Computed values

[r2SCAN with HSE06 band edges] rhombohedral GaZnAsS in R3m, no. 160, hydrogen in an interstitial position: (+/-) transition level above the valence band = 1.12 eV, (+/-) transition level below the conduction band = 0.80 eV